Ir2HfSi [#62]
functional: DFT (r2SCAN)
bulk modulus: 253 GPa

Fe7O8 [#2]
functional: r2SCAN+U
calculated band gap: 0.96 eV